DFT results

compound  symmetry  theory  cell volume V [Å³]  number of atoms in the cell  volume per atom [Å³]
Sc$_3$Co$_2$Cd  P4/mmm  DFT (r2SCAN)  106.3  6  17.71